We ran r²SCAN with HSE06 band edges on a N-on-B antisite defect in Sr2BN2F in Pnma, #62 and found that its number of unpaired spins in charge state +2 is 0.00, its number of unpaired spins in charge state +1 is 1, its number of unpaired spins in charge state 0 is 0.00 and its number of unpaired spins in charge state -1 is 1.